Rb2LiPdBr6 (R-3m) was studied in r²SCAN+rVV10, where its volume of the unit cell (hexagonal axes, 60 atoms) equals 1721 Å³.